Calculated properties

r2SCAN predicts that FeN₂H₄PO₄ (Pccn) has a Neel temperature of 71 K, a mean field temperature of 115 K, a Curie Weiss temperature of -168 K, a magnon bandwidth of 14 meV, a fastest magnon speed of 8.5 km/s and a slowest magnon speed of 3.6 km/s.

rVV10 gives LaHI2 (R3m) (remark: without LO-TO splitting) a highest zone-center phonon frequency of 870 cm⁻¹.

r2SCAN+U gives NiSrTeO₆ (P312) an energy above hull of 5 meV/atom, a density of 5.17 g/cm³ and a formation energy with spin-orbit coupling of -1.648 eV/atom.

r2SCAN gives Ti2FeRu (P4/mmm) a shear modulus of 102 GPa, a Young's modulus of 258 GPa, a Poisson ratio of 0.26, a density of 7.63 g/cm³, a hydrostatic bulk modulus of 183 GPa and a universal anisotropy index of 0.38.

HSE06 with spin–orbit coupling gives electrons in Cu₂YLaO₂Te₂ (P4mm) a Seebeck coefficient at 300 K (doping 1e+18 per cm³) of -538 μV/K, a Seebeck coefficient at 300 K (doping 1e+19 per cm³) of -340 μV/K, a Seebeck coefficient at 300 K (doping 1e+20 per cm³) of -148 μV/K and a Seebeck coefficient at 300 K (doping 1e+21 per cm³) of -32 μV/K.

r2SCAN+rVV10 predicts that Cs2AgMnS4 (Fddd) has a distance to the next valence band of its spin of 0.00 eV.

EAM (force field) predicts that AgMo₃ (P2/m) has a lowest optical phonon at the zone centre (negative if imaginary) of 88.95 cm⁻¹.

HSE06 gives substitutional Sb on the Si site in non-crystalline Si₂N₂O (mean over sites) (remark: this method failed its lab check in oxides; a learned potential made the glass) a transition level above valence band (+1/0) of 1.37 eV, a transition level below conduction band (+1/0) of 3.31 eV, a transition level above valence band (0/-1) of 1.71 eV, a transition level below conduction band (0/-1) of 2.98 eV, a transition level above valence band (+1/-1) of 1.54 eV and a transition level below conduction band (+1/-1) of 3.14 eV.

r2SCAN gives Pt₃Ru₂ (10-11) (R-3m) (outermost layer half a plane of Pt, subsurface Ru, Pt and Pt) a surface energy of 2.48 J/m².

r2SCAN+rVV10 predicts that Sr4SbAsO (I4mm) has a vibrational free energy (50 K) of 25 meV/atom, a vibrational free energy (100 K) of 20 meV/atom, a vibrational free energy (200 K) of -5 meV/atom, a vibrational free energy (298 K) of -40 meV/atom, a vibrational free energy (600 K) of -193 meV/atom and a vibrational free energy (1000 K) of -455 meV/atom.

r2SCAN gives SnYSrSb₃ (P-3m1) a density of 5.65 g/cm³, an energy above competing phases of 30 meV/atom, a cohesive energy of 3.65 eV/atom and a states at Fermi level of 0.22 per eV per atom.

PBEsol+DMFT predicts that V2MoAl (P42/mmc) has a largest lasting moment of a d shell in the paramagnet of 0.406 μB, a largest instantaneous moment of a d shell of 1.927 μB and a mass enhancement of the quasiparticles of 1.335.

EAM (force field) predicts that Au₃Ti₂Mg (P4/mmm) (remark: doubtful: it relaxed to a cell whose proportions differ from the given one's by over 8%) has a volume of 18.3 Å³ per atom.

r2SCAN with HSE06 band edges gives P vacancy in Ga8As7P (F-43m) (in the growth that favours it most) a formation energy with Fermi level at valence band top (charge +1) of 2.01 eV and a formation energy with Fermi level at valence band top (charge 0) of 3.49 eV.

r2SCAN predicts that La₆SiN₄ (Cmcm) has a field gradient Vzz (Si) of 1.70 ×10²¹ V/m² and a field gradient's asymmetry (Si) of 0.58.

BLYP+D3 gives In₃Zn₃As₂PTe₃ (Cm) (remark: doubtful: it includes the strain energy of another functional's geometry) an energy of mixing from ZnInAsTe and ZnInPTe in the R3m structure of -0.476 meV/atom.